| crystal | symmetry | functional | result |
|---|---|---|---|
| PbS₄Si | I4̄, no. 82 | HSE | enthalpy of formation -0.36 eV atom⁻¹ |
| Tl2BiW3O12 | R-3m | r²SCAN | DOS at the Fermi level (SOC included) 0.16 per eV per atom |